First-principles data

We ran TM on Lu2MoWN6 (R3) (remark: doubtful: the cell isn't fully relaxed) and found that its cell volume (hexagonal axes) is 364.1 Å³, its number of formula units Z is 3 and its volume per atom is 12.14 Å³.

When zinc-blende GaP (F-43m) is calculated with GGA-PBE, the cell volume V (Z = 4) is 166.7 Å³.

When the potassium rhodium telluride K3Rh5Te10 (No. 12) is calculated with r²SCAN, the cell volume is 1106 Å³, the number of atoms in the cell is 36 and the volume per atom is 30.72 Å³.

When CdZn2SeTe2 (No. 8) is calculated with PET-OMat-S (machine-learned potential), the conventional cell volume is 354.2 Å³ and the number of atoms in the cell is 12.